First-principles data

compound; symmetry; functional; remark; result
Sc5 Se2; C2/c, monoclinic; r2SCAN; metallic, and in good metals electrons carry most of the heat; "electronic thermal conductivity κe at 300 K estimated using the Wiedemann-Franz law 2.7 W/m·K; Pugh's ratio B/G 2.68; longitudinal sound velocity 5.02 km s⁻¹; shear sound velocity 2.51 km s⁻¹; vm 2.81 km s⁻¹; Debye temperature TD 299 K; κL,min 0.71 W/m·K"
Ag4 Sr1; I4/mmm, tetragonal; r2SCAN; metallic, and in good metals electrons carry most of the heat; "electronic thermal conductivity at 300 K from the Wiedemann–Franz law (PBEsol) 61 W/m·K; Pugh's ratio B/G 4.70; longitudinal sound velocity 3.15 km s⁻¹; shear sound velocity 1.28 km s⁻¹; vm 1.45 km s⁻¹; Debye temperature TD 152 K; κL,min 0.39 W/m·K"
ZrTiN2; R-3m; r2SCAN; metallic, and in good metals electrons carry most of the heat; "electronic thermal conductivity κe at 300 K estimated using the Wiedemann-Franz law 37 W/m·K; Pugh's ratio B/G 1.62; longitudinal sound velocity 8.75 km s⁻¹; shear sound velocity 5.09 km s⁻¹; vm 5.65 km s⁻¹; Debye temperature TD 761 K; κL,min 2.2 W/m·K"